Boltzmann equation in r2SCAN+U run on trigonal KCuRh2O4 (space group P-3m1, no. 164), temperature: 300 finished: directionally averaged κL at 300 K (BTE, r2SCAN+U) = 37.33 W m⁻¹ K⁻¹, lattice thermal conductivity along the least conductive direction at 300 K (r2SCAN+U) = 13.46 W m⁻¹ K⁻¹, κL,max/κL,min (r2SCAN+U, 300 K) = 3.7, average frequency-normalised phonon broadening at 300 K at the r2SCAN+U level = 0.7 %, relative contribution of phonon coherences to the lattice thermal conductivity at 300 K (BTE, r2SCAN+U) = 0.35 %
r2SCAN+rVV10 run on film of KSmS2(10-14) on BaZnF4(010) finished: work of separation (WoS) = 0.74 J/m2, shortest nearest-neighbour distance across the interface = 2.35 Å, interface dipole (ID) = 0.43 eV
r²SCAN run on orthorhombic La2AuIn3 (space group Pmm2, no. 25) finished: shortest Au–In bond length = 2.79 Å, smallest indium–indium separation d_min = 2.87 Å, shortest La–Au bond length = 3.35 Å, shortest La–In bond length = 3.35 Å
r2SCAN+rVV10 run on Fm-3m Co2MnGe(111) on P63/mmc Ho(0001) finished: work of separation (WoS) = 4.25 J/m2, shortest nearest-neighbour distance across the interface = 2.39 Å, work function of Co2MnGe minus that of Ho = 0.887 eV
r2SCAN+U run on orthorhombic dicalcium manganate (Ca2MnO4) (space group Cmce, no. 64) finished: shortest Mn–O bond length = 1.86 Å, shortest Ca–O bond length = 2.30 Å
SevenNet-0 (machine-learned potential) run on AgTeF6 (space group Fm-3m) finished: frequency of the lowest Γ-point optical mode (negative values denote imaginary frequencies) = 39.18 1/cm
r2SCAN shifted to the HSE06 gap run on cubic Ba6PoO8 (space group Fm-3m, no. 225) finished: direct optical absorption onset E_onset at 10 μm⁻¹ = 3.88 eV, direct-transition absorption coefficient α(589 nm) = 0.00 per μm, ideal PCE at 0.5 μm absorber thickness (direct transitions only) = 0.2 %
r²SCAN run on trigonal BaScV2O8 (space group P-3m1, no. 164) finished: shortest V–O bond length = 1.66 Å, shortest Sc–O bond length = 2.08 Å, shortest Ba–O bond length = 2.83 Å
r²SCAN run on cubic CoGaSn (space group F-43m, no. 216) finished: average Bader charge of Co = -0.59 e, average Bader charge of Ga = 0.24 e, average Bader charge of Sn = 0.35 e
r²SCAN run on Y3NiHfN5 (space group P-1) finished: energy relative to competing phases = 23 meV/atom, E_coh = 6.33 eV/atom, DOS at the Fermi level = 0.08 per eV per atom
r2SCAN + spin-orbit coupling run on trigonal ordered Mg0.125Zn0.875O (space group P3m1, no. 156), hole carriers finished: Seebeck coefficient (1e+18 cm⁻³ doping, 600 K) = 750 μV/K, Seebeck coefficient (1e+19 cm⁻³ doping, 600 K) = 551 μV/K, Seebeck coefficient (1e+20 cm⁻³ doping, 600 K) = 355 μV/K, Seebeck coefficient (1e+21 cm⁻³ doping, 600 K) = 176 μV/K
HSE run on trigonal Ga4Al2PSb5 (space group P3m1, no. 156) finished: calculated minimum direct band gap = 0.466 eV
r²SCAN run on Na2IrCuH6 (space group P-3m1) finished: ab-plane hole mass = 2.9 m0, hole effective mass along the c axis = 0.86 m0
r²SCAN run on orthorhombic GdYO3 (space group Pnma, no. 62) finished: magnetic moment per atom = 0.00 μB/atom
r²SCAN run on tetragonal Hf2MoAu (space group P4/mmm, no. 123) finished: imaginary dielectric function ε2 (interband only) at 0.5 eV = 62, imaginary dielectric function ε2 (interband only) at 0.75 eV = 36, imaginary dielectric function ε2 (interband only) at 1 eV = 22, imaginary dielectric function ε2 (interband only) at 1.25 eV = 21, imaginary dielectric function ε2 (interband only) at 1.5 eV = 17, imaginary dielectric function ε2 (interband only) at 2 eV = 16
r²SCAN run on cubic VMnFeCo (space group F-43m, no. 216) finished: reflectance dip wavelength = 400 nm, reflectivity at the dip wavelength = 51 %